DFT results

Task: estimate the DFT (r2SCAN) result for Cs2AuPI6 [P4/mmm].
Answer: cell volume V 391.4 Å³, number of atoms in the cell 10 and volume per atom 39.14 Å³